First-principles data

compound & space group & method & result \\
\hline
trigonal TaNaRbCl6 & P-31c, trigonal & r²SCAN+rVV10 & nearest neighbours (Ta–Cl) 2.42 Å; nearest neighbours (Na–Cl) 2.76 Å; nearest neighbours (Rb–Cl) 3.23 Å \\
tetragonal Ir5Zr4Mg & P4/mmm, tetragonal & DFT (r2SCAN) & nearest neighbours (Zr–Ir) 2.77 Å; nearest neighbours (Mg–Ir) 2.82 Å \\